{"formula": "TiNbCrMnNi", "sg": "P4/mmm, No. 123", "xc": "r2SCAN", "cell volume [Å³]": 136.3, "number of atoms in the cell": 10}